First-principles data

Q: What does HSE give for CaMoAsO6 (P312)?
A: The conventional cell volume (Z = 1) is 111.2 Å³.

Task: estimate the WC result for CoFeReGe (F-43m).
Answer: unit cell volume (Z = 4) 199.2 Å³ and volume per atom 12.45 Å³

Task: estimate the MACE-MPA-0 (machine-learned potential) result for Cr6AlGa2C3 (C2/m).
Answer: cell volume (24 atoms) 265.6 Å³

Q: What does r²SCAN give for RuSc6Te2 (P-62m)?
A: The conventional cell volume (9 atoms) is 198.7 Å³ and the volume per atom is 22.08 Å³.

Q: What does r²SCAN give for NaTbSiO4 (Pnma)?
A: The cell volume is 370.4 Å³, the number of formula units Z is 4 and the volume per atom is 13.23 Å³.

Q: What does GGA-PBEsol give for GaCoMnTi (F-43m)?
A: The volume of the unit cell is 195.0 Å³ and the number of formula units Z is 4.

Task: estimate the r²SCAN+rVV10 result for SrAu2Bi4 (P42/mnm).
Answer: unit-cell volume 403.2 Å³, number of atoms in the cell 14 and volume per atom 28.80 Å³

Q: What does MS0 give for Zn2Mg3O5 (C2/m)?
A: The unit cell volume is 190.0 Å³, the number of formula units Z is 2 and the volume per atom is 9.501 Å³.

Q: What does SCAN+rVV10 give for HgSiF6 (mercury(II) hexafluorosilicate) (R-3)?
A: The volume of the conventional unit cell (hexagonal axes) is 286.9 Å³, the number of atoms in the cell is 24 and the volume per atom is 11.95 Å³.

Q: What does r²SCAN+U give for farringtonite-type cobalt phosphate (P2_1/c)?
A: The volume of the unit cell is 320.3 Å³ and the number of formula units Z is 2.

Q: What does GFN1-xTB (tight binding) give for 1T-niobium disulfide?
A: The cell volume is 45.90 Å³ and the number of atoms in the cell is 3.

Task: estimate the r²SCAN+D3(BJ) result for CuPd (C2/m).
Answer: conventional cell volume 103.9 Å³, number of formula units Z 4 and volume per atom 12.99 Å³

Task: estimate the PBE+D3(BJ) result for gamma-indium monoselenide.
Answer: unit-cell volume (hexagonal axes, Z = 6) 351.8 Å³

Q: What does SevenNet-0 (machine-learned potential) give for Cd4Mn3Sc2 (Fmmm) (remark: doubtful: it relaxed to a cell whose proportions differ from the given one's by over 8%)?
A: The conventional cell volume is 646.2 Å³, the number of atoms in the cell is 36 and the volume per atom is 17.95 Å³.

Q: What does GFN1-xTB (tight binding) give for 2H-Si0.5Ge0.5?
A: The unit cell volume (4 atoms) is 92.63 Å³ and the volume per atom is 23.16 Å³.

Task: estimate the r²SCAN result for Zn4Ru2Sc3 (C2/m).
Answer: cell volume V (18 atoms) 298.2 Å³